Simulation summary

Calculations on Hg1 O6 Pd1 Te1 [P-31c, #163] with r2SCAN shifted to the HSE06 gap yield a refractive index extrapolated to infinite wavelength of 2.44, a high-frequency relative permittivity of 5.93, a real part of the complex refractive index at 589 nm of 2.63, a Δn(λ → ∞) of 0.219, a Δn at 589 nm of 0.282 and a νd of 8.1.